Calculated properties

Calculations on orthorhombic Ag2Au10Sr (Fmmm) with r2SCAN meta-GGA yield a product of resistivity and electron mean free path along the least favourable axis of 20.7 ×10⁻¹⁶ Ω m². Calculations on orthorhombic Ga2Lu (Imma) with r2SCAN meta-GGA yield a product of resistivity and electron mean free path along the least favourable axis of 18.4 ×10⁻¹⁶ Ω m². Calculations on Au8GaSi2 (C2/m) with r2SCAN meta-GGA yield a product of resistivity and electron mean free path along the least favourable axis of 24.1 ×10⁻¹⁶ Ω m². Calculations on tetragonal GeNi4Sb3Y2 (P-4m2) with r2SCAN meta-GGA yield a product of resistivity and electron mean free path along the least favourable axis of 25.9 ×10⁻¹⁶ Ω m². With r2SCAN meta-GGA, we obtain for Sc2Mn4Si3C3 (C2/c) a product of resistivity and electron mean free path along the least favourable axis of 38.9 ×10⁻¹⁶ Ω m² and a current spin polarization of 4 %. Calculations on IrO3 (P6322) with r2SCAN meta-GGA yield a product of resistivity and electron mean free path along the least favourable axis of 14.0 ×10⁻¹⁶ Ω m². Calculations on monoclinic SbSc5Se5 (C2/m) with r2SCAN meta-GGA yield a product of resistivity and electron mean free path along the least favourable axis of 28.4 ×10⁻¹⁶ Ω m². With r2SCAN meta-GGA, we obtain for orthorhombic Ag5Al3 (Fmm2) a product of resistivity and electron mean free path along the least favourable axis of 11.7 ×10⁻¹⁶ Ω m². Calculations on orthorhombic B3NbRh (Cmcm) with r2SCAN meta-GGA yield a product of resistivity and electron mean free path along the least favourable axis of 25.1 ×10⁻¹⁶ Ω m². With r2SCAN meta-GGA, we obtain for ZrFeAl2 (P21/m) a product of resistivity and electron mean free path along the least favourable axis of 70.6 ×10⁻¹⁶ Ω m².